Crystal; Space group; System; Theory; Wire-grid polarization extinction ratio (PER) at 248 nm [dB]; TM transmittance of the wire grid at 248 nm [%]
Sr2BiRhO6; C2/m; gap: own, wavelength: 248, period: 100, width: 30, height: 150; Meep, on r²SCAN with the gap of VASP's r²SCAN; 16.1; 47